First-principles data

TiAuAl [P6_3/mmc, #194] by r2SCAN+rVV10 -> net moment per formula unit 0.00 μB
Yb2RhH6 [Fm-3m, #225] by r2SCAN -> net moment per formula unit 0.00 μB
Fe3Mn [P2/m, #10] by BEEF-vdW (remark: another spin order may be lower) -> net moment per formula unit 7.53 μB
TlCdCrCl6 [P312, #149] by PBEsol (remark: another spin order may be lower) -> net moment per formula unit 3.00 μB
PuO3 (plutonium(VI) oxide) [Pm-3m, #221] by r2SCAN -> net moment per formula unit 2.0 μB
Ni4ZnO5 [Immm, #71] by PBE (remark: doubtful; other calculations of this phase find no net moment) -> net moment per formula unit 7.74 μB
Pb2CrO4 [I4/mmm, #139] by LDA+U (remark: another spin order may be lower) -> net moment per formula unit 2.00 μB
Gd5V2O12 [C2, #5] by r2SCAN+U -> net moment per formula unit 8.00 μB